Simulation summary

When MoTaN2 (space group P-6m2) is calculated with DFT-r2SCAN, the conventional cell volume is 41.79 Å³, the number of atoms in the cell is 4 and the volume per atom is 10.45 Å³. When LiWO3 (space group R3c) is calculated with DFT-r2SCAN, the unit cell volume (hexagonal axes, Z = 6) is 311.4 Å³. When Hg4PbSe5 (space group I-4m2) is calculated with DFT-r2SCAN, the cell volume V is 628.6 Å³ and the number of atoms in the cell is 20. We ran DFT-r2SCAN on BaO2 (space group Immm) and found that its unit cell volume (6 atoms) is 109.8 Å³. When In3ScN4 (space group Pm-3m) is calculated with DFT (LDA), the volume of the conventional unit cell (8 atoms) is 96.33 Å³ and the volume per atom is 12.04 Å³. We ran PET-MAD-S 1.6 (machine-learned potential) on BiRbFr2H2F4 (space group I4/mmm) and found that its cell volume (Z = 2) is 484.3 Å³. When AsI3 (space group R-3) is calculated with r2SCANh, the unit cell volume (hexagonal axes) is 1045 Å³ and the number of formula units Z is 6. When BiRb6AsS8 (space group P-43m) is calculated with revTPSS, the conventional cell volume is 533.7 Å³ and the number of formula units Z is 1. When CuMg2 (space group P-3m1) is calculated with PET-MAD-S 1.6 (machine-learned potential), the unit-cell volume is 110.8 Å³ and the number of atoms in the cell is 6. We ran DFT-r2SCAN on RhZr2B6 (space group Pbam) and found that its unit cell volume (36 atoms) is 351.7 Å³. We ran DFT-r2SCAN on LiK2CsH4 (space group Cmcm) and found that its cell volume is 692.5 Å³ and its number of formula units Z is 4. When TiZrPb2O6 (space group P4mm) is calculated with DFT-PBE, the volume of the conventional unit cell (10 atoms) is 142.6 Å³.